First-principles data

DFT (r2SCAN) run on TiNbRh2 (space group I4/mmm), (213) surface finished: E_surf = 2.22 J/m2
DFT (r2SCAN) run on Ba2BeN2 (space group I4/mmm) finished: valence-band hole effective mass within the ab plane = 0.72 m_0, m_h* along c = 1.9 m_0